Computed values

orthorhombic W3V in Cmmm, orthorhombic
functional: r2SCAN
wavenumber of the lowest-lying optical phonon at the Brillouin zone centre (negative if imaginary): 99.11 cm⁻¹

In2NP in P3m1, +1.5% biaxial strain in the (0001) plane, other dimensions held
functional: SevenNet-0+D3(BJ) (machine-learned potential)
energy difference ΔE with respect to the unstrained lattice: 4.836 meV atom⁻¹
mean in-plane stress σ∥ (positive = tensile): 2.476 GPa